Computed values

Li4Sc3AlSe8 [R-3m, No. 166]
functional: r²SCAN
closest Al–Se contact distance: 2.61 Å
closest Sc–Se contact distance: 2.69 Å
closest Li–Se contact distance: 2.75 Å

SrMnSn2Br8 [P2/m]
functional: r²SCAN+U+rVV10
closest Mn–Br contact distance: 2.69 Å
closest Sn–Br contact distance: 2.96 Å
closest Sr–Br contact distance: 3.01 Å

AlSe [P6_3mc, No. 186]
functional: r²SCAN+rVV10
closest Al–Se contact distance: 2.45 Å

Sr2MnReN4 [Pmmn]
functional: r²SCAN
closest Re–N contact distance: 1.84 Å
closest Mn–N contact distance: 2.00 Å
closest Sr–N contact distance: 2.54 Å

CsGdSiS4 [P2_12_12_1, No. 19]
functional: r²SCAN+rVV10
closest Si–S contact distance: 2.10 Å
closest Gd–S contact distance: 2.79 Å
closest Cs–S contact distance: 3.42 Å

CsTlThCl6 [P-31c]
functional: r²SCAN+rVV10
closest Th–Cl contact distance: 2.69 Å
closest Tl–Cl contact distance: 3.20 Å
closest Cs–Cl contact distance: 3.51 Å

Cs6AuCl5 [C2/m, No. 12]
functional: r²SCAN+rVV10
closest Cs–Cl contact distance: 3.42 Å
closest Cs–Au contact distance: 3.54 Å

Ni2Ir2Cu [P-1, No. 2]
functional: r²SCAN
closest Ni–Cu contact distance: 2.48 Å
closest Ni–Ir contact distance: 2.51 Å

La2PtZn2 [C2/m]
functional: r²SCAN
minimum Zn–Zn interatomic distance: 2.50 Å
closest Pt–Zn contact distance: 2.59 Å
closest La–Pt contact distance: 3.04 Å

SrCaZn2 [R3m, No. 160]
functional: r²SCAN
minimum Zn–Zn interatomic distance: 2.56 Å
closest Ca–Zn contact distance: 3.12 Å
closest Sr–Zn contact distance: 3.32 Å

layered LiCrO2
functional: r²SCAN+U
closest Cr–O contact distance: 2.00 Å
closest Li–O contact distance: 2.12 Å

C9H14O5 [P2_1, No. 4]
functional: r²SCAN+rVV10
closest H–O contact distance: 0.98 Å
closest C–H contact distance: 1.09 Å
closest C–O contact distance: 1.21 Å

IrNb9S20 [P-1, No. 2]
functional: r²SCAN+rVV10
closest Nb–S contact distance: 2.34 Å
closest Ir–S contact distance: 2.40 Å

Zr6NbAu5 [Cmmm, No. 65]
functional: r²SCAN
closest Zr–Au contact distance: 2.83 Å
closest Zr–Nb contact distance: 2.94 Å

C18H16N2 [P2_1/c, No. 14]
functional: r²SCAN+rVV10
closest C–H contact distance: 1.08 Å
closest C–N contact distance: 1.37 Å
minimum C–C interatomic distance: 1.38 Å

Pb2GeCl6 [P2_1/c, No. 14]
functional: r²SCAN+rVV10
closest Ge–Cl contact distance: 2.63 Å
closest Pb–Cl contact distance: 2.80 Å

Ra(OH)Br·2H2O [P4/nmm, No. 129]
functional: r²SCAN+rVV10
closest O–H contact distance: 0.96 Å
closest Ra–O contact distance: 2.85 Å
closest Ra–Br contact distance: 3.46 Å

CuSeS [P2_13, No. 198]
functional: r²SCAN
closest Se–S contact distance: 2.18 Å
closest Cu–S contact distance: 2.45 Å

C5H6AuCl2N11 [P-1, No. 2]
functional: r²SCAN+rVV10
closest C–H contact distance: 1.08 Å
minimum N–N interatomic distance: 1.14 Å
closest C–N contact distance: 1.35 Å
minimum C–C interatomic distance: 1.36 Å
closest C–Cl contact distance: 1.68 Å
closest Au–C contact distance: 2.01 Å

Ca2CoC [I-42d, No. 122]
functional: r²SCAN
closest Co–C contact distance: 1.81 Å
closest Ca–C contact distance: 2.57 Å

Mg7Ga4 [P-6m2, No. 187]
functional: r²SCAN
closest Mg–Ga contact distance: 2.74 Å

CoOs(NH3)6(SCN)6 [P-1, No. 2]
functional: r²SCAN+rVV10
closest N–H contact distance: 1.02 Å
closest C–N contact distance: 1.17 Å
closest C–S contact distance: 1.65 Å
closest Co–N contact distance: 1.95 Å
closest Os–S contact distance: 2.37 Å

Mn2Pt6Zn [P4_2/mnm, No. 136]
functional: r²SCAN
closest Pt–Zn contact distance: 2.65 Å
closest Mn–Pt contact distance: 2.67 Å

RaThN2 [P6_3/mmc, No. 194]
functional: r²SCAN
closest Th–N contact distance: 2.52 Å
closest Ra–N contact distance: 2.99 Å